With PBEsol+DMFT, we obtain for TiAsTe (C2/m, #12) a γel of 0.936 mJ/(mol K²). With r2SCAN, we obtain for MnPd2Si (Cmcm, #63) an energy above the convex hull of 19 meV/atom, an atomisation energy per atom of 4.60 eV per atom, a total density of states (TDOS) at EF of 0.27 per eV per atom, a bare Sommerfeld coefficient of 2.52 mJ/(mol K²) and a D_calc of 8.39 g/cm3. Calculations on Y3BO3S3 (P-1, #2) with r2SCAN yield a vibrational contribution to the entropy at 50 K of 14 J/(mol K), a vibrational contribution to the entropy at 100 K of 59 J/(mol K), a vibrational contribution to the entropy at 200 K of 153 J/(mol K), a vibrational contribution to the entropy at 298 K of 225 J/(mol K), a vibrational contribution to the entropy at 600 K of 375 J/(mol K) and a vibrational contribution to the entropy at 1000 K of 495 J/(mol K). With r2SCAN, we obtain for Sn4Ag3MgCa2 (P-4m2, #115) an energy above the convex hull of 42 meV/atom, an atomisation energy per atom of 3.10 eV per atom, a total density of states (TDOS) at EF of 0.32 per eV per atom, a bare Sommerfeld coefficient of 7.5 mJ/(mol K²), a D_calc of 6.10 g/cm3 and a formation energy with SOC of -0.345 eV per atom. With r2SCAN, we obtain for Mn3Pd20P6 (Fm-3m) a vibrational contribution to the entropy at 50 K of 139 J/(mol K), a vibrational contribution to the entropy at 100 K of 392 J/(mol K), a vibrational contribution to the entropy at 200 K of 780 J/(mol K), a vibrational contribution to the entropy at 298 K of 1044 J/(mol K), a vibrational contribution to the entropy at 600 K of 1531 J/(mol K) and a vibrational contribution to the entropy at 1000 K of 1897 J/(mol K). With r2SCAN, we obtain for BiCuS (P1) an energy above the convex hull of 75 meV/atom, an atomisation energy per atom of 3.21 eV per atom, a total density of states (TDOS) at EF of 0.09 per eV per atom, a bare Sommerfeld coefficient of 0.66 mJ/(mol K²), a D_calc of 7.06 g/cm3 and a formation energy with SOC of -0.145 eV per atom. With r2SCAN, we obtain for Fe3V2Ti (P4/mmm, #123) an energy above the convex hull of 38 meV/atom, an atomisation energy per atom of 4.79 eV per atom, a total density of states (TDOS) at EF of 0.71 per eV per atom, a bare Sommerfeld coefficient of 9.96 mJ/(mol K²) and a D_calc of 6.75 g/cm3. Calculations on Ga4Pd6Sr (P-6m2, #187) with r2SCAN yield an energy above the convex hull of 0.0 meV/atom, an atomisation energy per atom of 4.18 eV per atom, a total density of states (TDOS) at EF of 0.38 per eV per atom, a bare Sommerfeld coefficient of 9.8 mJ/(mol K²) and a D_calc of 9.09 g/cm3.